Simulation summary

When Rb2MoCl4Br2 (space group I4/mmm, No. 139) is calculated with AM05, the ΔE_f is -1.29 eV atom⁻¹.